Al2Mo3O12 (P21/c)
functional: PBE+U
volume of the conventional unit cell (Z = 8): 2161 Å³

zinc-blende AlP (F-43m)
functional: DFT-LDA
volume of the conventional unit cell: 161.3 Å³
number of atoms in the cell: 8
volume per atom: 20.16 Å³

tetragonal PtAg (P4/mmm)
functional: r2SCAN meta-GGA
volume of the conventional unit cell (2 atoms): 32.42 Å³

BaSrMg2Zn2P4 (P21/m)
functional: r2SCAN+rVV10
volume of the conventional unit cell: 449.4 Å³
number of formula units Z: 2

Ni2HfGe2 (P4/nmm)
functional: SevenNet-0 (machine-learned potential)
volume of the conventional unit cell (Z = 2): 146.9 Å³

rhombohedral ScRbS2 (R3m)
functional: MACE-MPA-0 (machine-learned potential)
volume of the conventional unit cell (hexagonal axes): 298.2 Å³
number of formula units Z: 3
volume per atom: 24.85 Å³

monoclinic ordered Ge0.3125Si0.6875 (Pm)
functional: r2SCAN meta-GGA
volume of the conventional unit cell: 333.7 Å³
number of atoms in the cell: 16

MgTe (Fm-3m)
functional: r2SCAN+rVV10
volume of the conventional unit cell: 208.1 Å³
number of formula units Z: 4
volume per atom: 26.01 Å³

orthorhombic Ga2Al4Zn2Fe (Amm2)
functional: PET-OMat-S (machine-learned potential)
volume of the conventional unit cell: 278.3 Å³
number of atoms in the cell: 18
volume per atom: 15.46 Å³

SnGe5Se12 (C2)
functional: GGA-PBEsol
volume of the conventional unit cell (36 atoms): 1060 Å³
volume per atom: 29.44 Å³

monoclinic SnZnN2 (P2_1/c)
functional: SevenNet-0+D3(BJ) (machine-learned potential)
volume of the conventional unit cell (Z = 4): 228.6 Å³

rhombohedral Cu2AuPd (R3m)
functional: r2SCAN+rVV10
volume of the conventional unit cell (hexagonal axes, 12 atoms): 166.8 Å³